Computed values

Calculations on Cl4 H2 Sn2 (#14) with GW (G₀W₀@r2SCAN) yield a calculated smallest direct gap of 5.610 eV.
With PBEsol, we obtain for Li1 N1 S1 Sr2 (#123) a calculated smallest direct gap of 0.374 eV.